DFT results

## NiAgIn₄ (#123)
PBEsol+DMFT results
Sommerfeld parameter γ: 5.640 mJ/(mol K²)